## Rb3La2HoTe6 (C2/m)
HSE06 hybrid DFT results
remark: 4f levels left out
calculated band gap: 2.15 eV

## NASICON-type MnTi4(PO4)6, (01-12) surface plane, P-terminated, with 2 O beneath, from the bulk band edges
HSE06 hybrid DFT results
surface ionization potential: 10.37 eV

## Sc5RhIr4 (P4/mmm, tetragonal)
r2SCAN meta-GGA results
L* value: 78
a* coordinate in CIELAB color space: 3
CIELAB b*: 27
C*ab: 27

## AuRhS2 (R-3m, rhombohedral), (01-15) surface plane, terminated by half a plane of Au, with S beneath
r2SCAN meta-GGA results
directionally averaged tensile surface stress: 0.6 N/m